First-principles data

r²SCAN with HSE06 band edges run on Cs4H10Mg3 (space group Cmce), Cu_Mg, site 4a: 0 0 0 (remark: further charges may be stable) finished: E_ZPL (hole capture, initial charge -1) = 2.60 eV, dFC (hole capture, initial charge state -1) = 1.15 eV, ⟨ħω⟩ (h⁺ capture, initial q = -1) = 77 meV, ΔEb (classical, nonradiative hole capture, q = -1) = 0.46 eV, free-to-bound emission peak (radiative hole capture, initial q = -1) = 1.45 eV, full width at half maximum of the emission band at room temperature for hole capture at charge -1 = 0.74 eV
r²SCAN with HSE06 band edges run on O16Sr2Zr7 (space group R-3), Sr_Zr, site (0.0, 0.37, 0.89), multiplicity 18, Wyckoff letter f (remark: further charges may be stable) finished: ZPL position for electron capture by a center of charge -1 = 4.46 eV, Franck-Condon shift dFC for capture of an electron by a center of charge -1 = 1.23 eV, average phonon energy for electron capture in charge state -1 = 54 meV, lower limit of the Huang-Rhys parameter for electron capture at q = -1 = 22.8, classical barrier height Eb for radiationless electron capture at defect charge -1 = 2.13 eV, PL band maximum ħω_max for radiative capture of a CBM electron in charge state -1 = 3.24 eV
r²SCAN with HSE06 band edges run on Hg2P2O7·2H2O (space group P-1), Mg on Hg's site, site 2i at 0.19 0.23 0.02 finished: ZPL position for electron capture by a center of charge +1 = 2.87 eV, Franck-Condon shift dFC for capture of an electron by a center of charge +1 = 1.27 eV, average phonon energy for electron capture in charge state +1 = 71 meV, classical barrier height Eb for radiationless electron capture at defect charge +1 = 0.51 eV, PL band maximum ħω_max for radiative capture of a CBM electron in charge state +1 = 1.61 eV, full width at half maximum of the emission band at room temperature for electron capture at charge +1 = 0.75 eV
r²SCAN with HSE06 band edges run on rhombohedral FOY, Y_i (remark: further charges may be stable) finished: E_ZPL (hole capture, initial charge +2) = 4.20 eV, dFC (hole capture, initial charge state +2) = 0.97 eV, ⟨ħω⟩ (h⁺ capture, initial q = +2) = 60 meV, lower bound on the HR factor for hole capture at charge +2 = 16.2, ΔEb (classical, nonradiative hole capture, q = +2) = 2.69 eV, free-to-bound emission peak (radiative hole capture, initial q = +2) = 3.23 eV
DD-RSH-CAM run on HfO4Zr (space group Cmmm), La_Zr (remark: further charges may be stable) finished: ZPL position for electron capture by a center of charge 0 = 5.13 eV, Franck-Condon shift dFC for capture of an electron by a center of charge 0 = 1.44 eV, average phonon energy for electron capture in charge state 0 = 49 meV, lower limit of the Huang-Rhys parameter for electron capture at q = 0 = 29.6, classical barrier height Eb for radiationless electron capture at defect charge 0 = 2.37 eV, PL band maximum ħω_max for radiative capture of a CBM electron in charge state 0 = 3.69 eV
r²SCAN with HSE06 band edges run on F6HoNaRb2 (space group I4/m), F_i finished: ZPL position for electron capture by a center of charge 0 = 6.30 eV, Franck-Condon shift dFC for capture of an electron by a center of charge 0 = 2.44 eV, PL band maximum ħω_max for radiative capture of a CBM electron in charge state 0 = 3.86 eV, full width at half maximum of the emission band at room temperature for electron capture at charge 0 = 0.97 eV
r²SCAN with HSE06 band edges run on B6O18Sr7Zr (space group R-3), V_O, site (0.01, 0.74, 0.8), multiplicity 18, Wyckoff letter f finished: E_ZPL (hole capture, initial charge +1) = 3.08 eV, dFC (hole capture, initial charge state +1) = 2.34 eV, ⟨ħω⟩ (h⁺ capture, initial q = +1) = 77 meV, lower bound on the HR factor for hole capture at charge +1 = 30.4, ΔEb (classical, nonradiative hole capture, q = +1) = 0.06 eV
r²SCAN with HSE06 band edges run on Al7BN8 (space group Cm), As_Al, site 4b, x/a = 0.34, y/b = 0.24, z/c = 0.17 (remark: further charges may be stable) finished: E_ZPL (hole capture, initial charge 0) = 2.89 eV, dFC (hole capture, initial charge state 0) = 0.97 eV, ⟨ħω⟩ (h⁺ capture, initial q = 0) = 76 meV, lower bound on the HR factor for hole capture at charge 0 = 12.9, ΔEb (classical, nonradiative hole capture, q = 0) = 0.95 eV, free-to-bound emission peak (radiative hole capture, initial q = 0) = 1.92 eV
r²SCAN+rVV10 with HSE06 band edges run on rock salt SSr, Na_Sr (remark: further charges may be stable) finished: ZPL position for electron capture by a center of charge 0 = 2.94 eV, Franck-Condon shift dFC for capture of an electron by a center of charge 0 = 0.48 eV, average phonon energy for electron capture in charge state 0 = 24 meV, lower limit of the Huang-Rhys parameter for electron capture at q = 0 = 19.8, classical barrier height Eb for radiationless electron capture at defect charge 0 = 3.12 eV, PL band maximum ħω_max for radiative capture of a CBM electron in charge state 0 = 2.45 eV
r²SCAN with HSE06 band edges run on La(CN2)Cl (space group P21/m), Mg on La's site (remark: further charges may be stable) finished: ZPL position for electron capture by a center of charge 0 = 3.68 eV, Franck-Condon shift dFC for capture of an electron by a center of charge 0 = 0.77 eV, average phonon energy for electron capture in charge state 0 = 58 meV, lower limit of the Huang-Rhys parameter for electron capture at q = 0 = 13.1, classical barrier height Eb for radiationless electron capture at defect charge 0 = 2.78 eV, PL band maximum ħω_max for radiative capture of a CBM electron in charge state 0 = 2.92 eV
r²SCAN+rVV10 with HSE06 band edges run on Nb3SBr7 (space group P3m1), Te on Br's site, site 3d at 0.83 0.17 0.73 finished: E_ZPL (hole capture, initial charge -1) = 1.00 eV, dFC (hole capture, initial charge state -1) = 0.19 eV, ⟨ħω⟩ (h⁺ capture, initial q = -1) = 32 meV, lower bound on the HR factor for hole capture at charge -1 = 5.9, ΔEb (classical, nonradiative hole capture, q = -1) = 0.87 eV, free-to-bound emission peak (radiative hole capture, initial q = -1) = 0.81 eV
r²SCAN+rVV10 with HSE06 band edges run on 2H-MoS2 (space group P63/mmc), Gd on Mo's site (remark: further charges may be stable) finished: ZPL position for electron capture by a center of charge 0 = 1.32 eV, Franck-Condon shift dFC for capture of an electron by a center of charge 0 = 0.04 eV, PL band maximum ħω_max for radiative capture of a CBM electron in charge state 0 = 1.28 eV, full width at half maximum of the emission band at room temperature for electron capture at charge 0 = 0.10 eV
r²SCAN with HSE06 band edges run on BeCdS2 (space group Pna21), F_S, site 4a: 0.05 0.6 0.66 (remark: further charges may be stable) finished: E_ZPL (hole capture, initial charge -1) = 2.27 eV, dFC (hole capture, initial charge state -1) = 0.59 eV, ⟨ħω⟩ (h⁺ capture, initial q = -1) = 33 meV, lower bound on the HR factor for hole capture at charge -1 = 17.8, ΔEb (classical, nonradiative hole capture, q = -1) = 1.22 eV, free-to-bound emission peak (radiative hole capture, initial q = -1) = 1.69 eV
r²SCAN with HSE06 band edges run on spinel In2O4Zn, V_Zn finished: ZPL position for electron capture by a center of charge -1 = 1.44 eV, Franck-Condon shift dFC for capture of an electron by a center of charge -1 = 0.77 eV, average phonon energy for electron capture in charge state -1 = 53 meV, lower limit of the Huang-Rhys parameter for electron capture at q = -1 = 14.6, classical barrier height Eb for radiationless electron capture at defect charge -1 = 0.14 eV, PL band maximum ħω_max for radiative capture of a CBM electron in charge state -1 = 0.67 eV
DD-RSH-CAM run on cubic CdTe, As_Te (remark: further charges may be stable) finished: ZPL position for electron capture by a center of charge 0 = 1.51 eV, Franck-Condon shift dFC for capture of an electron by a center of charge 0 = 0.25 eV, average phonon energy for electron capture in charge state 0 = 18 meV, lower limit of the Huang-Rhys parameter for electron capture at q = 0 = 14.1, classical barrier height Eb for radiationless electron capture at defect charge 0 = 1.58 eV, PL band maximum ħω_max for radiative capture of a CBM electron in charge state 0 = 1.26 eV
r²SCAN with HSE06 band edges run on Rh2O3(II)-type Al2O3, V_O, Wyckoff 4c, x = 0, y = 0.95, z = 0.25 (remark: further charges may be stable) finished: E_ZPL (hole capture, initial charge +1) = 4.13 eV, dFC (hole capture, initial charge state +1) = 1.84 eV, ⟨ħω⟩ (h⁺ capture, initial q = +1) = 69 meV, lower bound on the HR factor for hole capture at charge +1 = 26.8, ΔEb (classical, nonradiative hole capture, q = +1) = 0.71 eV, free-to-bound emission peak (radiative hole capture, initial q = +1) = 2.29 eV
r²SCAN with HSE06 band edges run on scheelite-type BaO4W (space group I41/a), N_O finished: ZPL position for electron capture by a center of charge 0 = 3.62 eV, Franck-Condon shift dFC for capture of an electron by a center of charge 0 = 0.92 eV, average phonon energy for electron capture in charge state 0 = 70 meV, lower limit of the Huang-Rhys parameter for electron capture at q = 0 = 13.2, PL band maximum ħω_max for radiative capture of a CBM electron in charge state 0 = 2.70 eV
r²SCAN with HSE06 band edges run on Hf3O8Ti (space group P-1), V_O, 2i position, fractional coordinates 0.43, 0.66, 0.92 (remark: further charges may be stable) finished: E_ZPL (hole capture, initial charge +1) = 3.70 eV, dFC (hole capture, initial charge state +1) = 1.26 eV, ⟨ħω⟩ (h⁺ capture, initial q = +1) = 44 meV, lower bound on the HR factor for hole capture at charge +1 = 28.8, free-to-bound emission peak (radiative hole capture, initial q = +1) = 2.44 eV
r²SCAN+rVV10 with HSE06 band edges run on AsCa3Cl3 (space group Pm-3m), Li_Ca (remark: further charges may be stable) finished: ZPL position for electron capture by a center of charge 0 = 2.15 eV, Franck-Condon shift dFC for capture of an electron by a center of charge 0 = 0.60 eV, average phonon energy for electron capture in charge state 0 = 33 meV, lower limit of the Huang-Rhys parameter for electron capture at q = 0 = 18.3, classical barrier height Eb for radiationless electron capture at defect charge 0 = 1.01 eV, PL band maximum ħω_max for radiative capture of a CBM electron in charge state 0 = 1.55 eV
r²SCAN with HSE06 band edges run on rutile O2Ti (space group P42/mnm), Au_Ti (remark: further charges may be stable) finished: ZPL position for electron capture by a center of charge +1 = 1.72 eV, Franck-Condon shift dFC for capture of an electron by a center of charge +1 = 0.78 eV, average phonon energy for electron capture in charge state +1 = 77 meV, lower limit of the Huang-Rhys parameter for electron capture at q = +1 = 10.1, classical barrier height Eb for radiationless electron capture at defect charge +1 = 0.28 eV, PL band maximum ħω_max for radiative capture of a CBM electron in charge state +1 = 0.93 eV